[r2SCAN+rVV10] In2TeSe2 in I41md, self-trapped electron polaron (remark: no self-trapped carrier was found): trapping energy = 0.00 eV
[DFT-r2SCAN] La3ZnSn3 in C2/m: shear modulus = 32.2 GPa, Young's modulus = 81.5 GPa, Poisson ratio = 0.27, density = 6.78 g/cm³, hydrostatic bulk modulus = 58.4 GPa, universal anisotropy index = 0.67
[DFT-r2SCAN] CoAl12 in Im-3: permittivity at 633 nm (ε1) = -32, permittivity at 633 nm (ε2) = 44
[optPBE-vdW] Hf8NiCo3 in P4/mmm, +2.25% (001) biaxial strain: net magnetic moment = 0.11 μB per atom
[r2SCAN+rVV10] MgInAs in R-3m: band centre from the Fermi level (filled shells, As 4p) = -3.05 eV
[DSH] InSbS3 in Pnma: computed band gap = 2.40 eV
[DFT-r2SCAN] La2Bi4O9 in P-1: formation energy = -2.11 eV per atom
[r2SCAN+U] Ni13Al4Sb2Si2O28 in C2/m: electron density of states mass = 1.3 m_e, effective density of conduction states at 300 K = 3.7e+19 per cm³, distance to the next conduction band of its spin = 0.08 eV, distance to the conduction bottom of the other spin = 0.15 eV, hole mass = 10 m_e, hole density of states mass = 6.1 m_e
[DFT-r2SCAN] Nb2VGa2 in P4/mbm: field gradient Vzz (Nb) = 1.51 ×10²¹ V/m², field gradient's asymmetry (Nb) = 0.44, quadrupole coupling size (Nb) = 11.7 MHz, highest NQR line (Nb) = 1.91 MHz, field gradient Vzz (V) = 1.30 ×10²¹ V/m², field gradient's asymmetry (V) = 0.00
[DFT-r2SCAN] CsNdP4O12 in P21, (100) surface, ending in O over O and P: outer atoms move out from slab middle (O) = 0.14 Å
[Stillinger-Weber (force field)] HgZn2SSe2 in P1: shear modulus (Hill average) = 27.14 GPa, Young's modulus (Hill average) = 72.04 GPa, Poisson's ratio (Hill average) = 0.327, longitudinal speed of sound in a polycrystal = 4.145 km/s, transverse speed of sound in a polycrystal = 2.101 km/s, elastic Debye temperature = 244.9 K
[DFT-r2SCAN] Y3Ni4In2 in C2/m: elastic constant (C46) = 2.4 GPa
[r2SCAN+rVV10 with HSE06 band edges] orthorhombic Bi2TeO5(100)/cubic SrTiO3(100) interface: valence offset (film less substrate) = 0.456 eV, conduction offset (film less substrate) = 0.208 eV
[DFT-r2SCAN] yttrium thiophosphate (YPS4) in I41/acd, S 2p level, reference: 2H-TaS2, in space group 194: binding energy from the valence band top = 160.91 eV, binding energy shift = 0.10 eV, initial state part of the shift = -0.76 eV, screening part of the shift = 0.87 eV
[DFT-r2SCAN] AgZn3(CO3)4 in C2: rms displacement at 298 K (Ag, a) = 0.093 Å, rms displacement at 298 K (Ag, b) = 0.103 Å, rms displacement at 298 K (Ag, c) = 0.087 Å, rms displacement at 298 K (Zn, a) = 0.087 Å, rms displacement at 298 K (Zn, b) = 0.085 Å, rms displacement at 298 K (Zn, c) = 0.085 Å
[DFT-r2SCAN] MgIn2Sn in P4mm: states at the Fermi level = 0.42 per eV per atom
[r2SCAN+rVV10] C8H12F6N3P in P-1: electrons per atom (filled shells, N 2p) = 3.2, band centre from the valence band top (filled shells, N 2p) = -4.01 eV, electrons per atom (filled shells, F 2p) = 5.6, band centre from the valence band top (filled shells, F 2p) = -4.29 eV
[DFT-r2SCAN] La5Y3 in Cmmm: volume = 35.8 Å³ per atom
[rVV10] HfZrTiSe5S in Cm: formation energy = -1.27 eV per atom
[vdW-DF2] HfZr5N3 in Cmmm, neutral Hf vacancy (V_Hf), relative to the pure elements, supercell of 36 atoms (remark: doubtful: it includes the strain energy of another functional's geometry): formation energy = 2.85 eV
[r2SCAN+rVV10] tetragonal MnGa(101) grown on rhombohedral MoS2(0001): shortest distance across = 2.68 Å, interface dipole = -0.33 eV
[DFT-r2SCAN] yttrium sesquitelluride (Y2Te3) in Fddd, (1 0 2) face: surface energy = 0.48 J/m²
[DFT-HSE06] lead diselenide (PbSe2) in Pa-3, (1 1 0) face, PbSe2 (out of Pb2Se2) termination above Se, from the bulk band edges: surface electron affinity = 3.42 eV
[r2SCAN + spin-orbit coupling] Tl2HfI2Cl4 in C2/m: valence spin splitting = 0.00 meV, valence spin splitting coefficient α = 0.00 eV Å, conduction spin splitting = 0.00 meV, conduction spin splitting coefficient α = 0.00 eV Å